When Au migration by the interstitial mechanism in GaN (wurtzite, charge +1) is calculated with HSE (remark: this method missed its lab check), the migration barrier in the (0 0 1) plane is 1.11 eV.
When CaPd2PtB [P4/mmm] is calculated with r²SCAN, the intensity reflection coefficient at 450 nm is 51 %, the intensity reflection coefficient at 550 nm is 57 %, the intensity reflection coefficient at 633 nm is 59 % and the intensity reflection coefficient at 650 nm is 58 %.
When DyAsTe [Pnma, no. 62] is calculated with r²SCAN, the formation energy from the elements is -1.37 eV atom⁻¹.
We ran r²SCAN on Cu$_{5}$Rh [R32, no. 155] and found that its density of states within about 0.2 eV of the Fermi energy is 0.430 states/eV per atom, its ħω_p (directional average) is 4.865 eV, its in-plane Drude plasma frequency is 5.007 eV, its Drude plasma energy ħω_p along the c axis is 4.570 eV, its direction-averaged ρλ is 10.80 10⁻¹⁶ Ω m² and its ρλ perpendicular to the c-axis is 10.52 10⁻¹⁶ Ω m².
When amorphous Si-doped La$_{2}$O$_{3}$ (19 cation % Si) is calculated with r²SCAN+rVV10 (remark: a learned potential made the glass; this method failed its lab check; its conductivities tend to be low), the κ$_{AF}$(300 K) is 0.691 W/m·K and the thermal diffusivity (300 K) is 0.331 mm²/s.
When Ni2Th7O12 [P-3m1] is calculated with r²SCANh, the volume is 15.1 Å³ per atom.
We ran r²SCAN+rVV10 shifted to the HSE06 gap on In$_{3}$NaRb$_{2}$Br$_{6}$ [C2/m, no. 12] and found that its n$_{∞}$ is 1.96, its ε$_{inf}$ is 3.85, its refractive index at a wavelength of 589 nm is 2.05, its optical anisotropy Δn in the long-wavelength limit is 0.010, its birefringence (λ = 589 nm) is 0.013 and its Abbe's number is 15.
When IrNiVNb [Pmmm, no. 47] is calculated with r²SCAN, the DOS at E$_{F}$ with SOC is 0.68 per eV per atom and the cohesive energy with SOC is 5.88 eV atom⁻¹.
We ran GGA-PBEsol on In$_{4}$N$_{2}$PAs [I$\bar{4}$2m, no. 121] (remark: metallic, and in good metals electrons carry most of the heat; the lattice part leaves out scattering by electrons, so may be too high) and found that its lowest optical phonon frequency at Γ (imaginary shown as negative) is 75.48 cm⁻¹, its κ$_{l}$,avg (300 K) is 15.45 W/m·K, its κ$_{L}$ perpendicular to c at 300 K is 17.24 W/m·K, its κ$_{L}$,c(300 K) is 11.85 W/m·K and its lattice thermal conductivity (κ$_{xx}$ + κ$_{yy}$ + κ$_{zz}$)/3 at 300 K with one isotope per element is 15.47 W/m·K.
We ran SevenNet-0 (machine-learned potential) on TaVC [P2$_{1}$/m, no. 11] and found that its shear modulus (VRH average) is 70.65 GPa, its Young's modulus (Voigt–Reuss–Hill average) is 187.4 GPa, its Poisson's ratio (Voigt–Reuss–Hill average) is 0.327, its polycrystalline P-wave velocity is 5.103 km/s, its transverse sound velocity v$_{t}$ of the polycrystalline aggregate is 2.590 km/s and its θ$_{D}$ from elastic constants is 369.3 K.
We ran r²SCAN on TaAlSr$_{4}$O$_{8}$ [Cmmm, no. 65] and found that its formation energy from the elements is -3.27 eV atom⁻¹.
When a F$_{O}$ center in Pd$_{2}$La$_{2}$O$_{5}$ [P4$_{2}$/m, no. 84] (2e (0, 0, 0.25), under optimal growth conditions for forming this defect) is calculated with r²SCAN with HSE06 band edges (remark: further charges may be stable), the E$_{form}$ (E$_{F}$ at midgap) is 0.57 eV.
We ran r²SCAN on Zr2Zn3 [P4/mbm] and found that its EFG V$_{zz}$ (Zr) is -9.68 ×10²¹ V/m², its quadrupole asymmetry parameter for zirconium is 0.31, its absolute value of the nuclear quadrupole coupling constant of zirconium is 41.2 MHz and its max. NQR freq. (Zr) is 12.1 MHz.
We ran r²SCAN on PtNi$_{3}$U$_{2}$Si$_{4}$ [P$\bar{4}$m2, no. 115] and found that its uranium 6d density of states at the Fermi energy per eV per uranium atom is 0.49, its uranium 5f density of states at the Fermi energy per eV per uranium atom is 1.22, its nickel 3d density of states at the Fermi energy per eV per nickel atom is 0.49, its platinum 5d density of states at the Fermi energy per eV per platinum atom is 0.39 and its silicon 3p density of states at the Fermi energy per eV per silicon atom is 0.22.
When Se vacancy in Cd3SeS2 [Fdd2] is calculated with DD-RSH-CAM (remark: further charges may be stable), the (2+/0) thermodynamic transition level above the valence band edge is 1.62 eV and the (2+/0) thermodynamic transition level below the conduction band edge is 0.81 eV.
When AlMnB$_{4}$ [P6/mmm, no. 191] is calculated with r²SCAN, the net spin moment is 0.00 μB/atom.
When CoSr$_{2}$TeO$_{6}$ [P$\bar{1}$, no. 2] is calculated with r²SCAN+U, the formation energy relative to the convex hull is 0.0 meV atom⁻¹, the density ρ is 6.03 g/cm³ and the E$_{form}$ (SOC) is -2.236 eV atom⁻¹.
We ran r²SCAN+rVV10 on MnRh2Cd4 [P4/mmm] and found that its volume is 18.3 Å³ per atom.
When CaMgZnGa2 [I-4m2] is calculated with r²SCAN, the real relative permittivity (n² − k²) at 633 nm is 3.1 and the imaginary part of the dielectric function at 633 nm is 24.
We ran r²SCAN on MgSr$_{3}$Ge$_{2}$O$_{8}$ [P$\bar{3}$m1, no. 164] and found that its elastic stiffness C11 is 173 GPa, its elastic stiffness C12 is 66.0 GPa, its elastic stiffness C13 is 42.0 GPa, its elastic stiffness C33 is 277 GPa, its elastic stiffness C44 is 49.9 GPa and its elastic stiffness C14 is -0.8 GPa.
When MoNb$_{12}$O$_{33}$ [P1, no. 1] is calculated with r²SCAN shifted to the HSE06 gap, the n$_{∞}$ is 2.20, the ε$_{inf}$ is 4.83, the refractive index at a wavelength of 589 nm is 2.28, the optical anisotropy Δn in the long-wavelength limit is 0.060, the birefringence (λ = 589 nm) is 0.067 and the Abbe's number is 20.
When Bi$_{2}$S$_{2}$Se [R3m, no. 160] is calculated with r²SCAN+D3(BJ), the CBM effective mass is 0.21 m0.
We ran HSE06+SOC on ZrInCuSe$_{2}$S [Cmcm, no. 63] and found that its σ/τ (undoped, 600 K) is 0.0027 ×10¹⁸ per Ω m s and its σ/τ (undoped, 900 K) is 0.073 ×10¹⁸ per Ω m s.
When SrCd$_{3}$C$_{4}$O$_{12}$ [R32, no. 155] is calculated with r²SCAN, the formation energy relative to the convex hull is 28 meV atom⁻¹, the cohesive energy per atom is 5.20 eV atom⁻¹ and the density ρ is 4.45 g/cm³.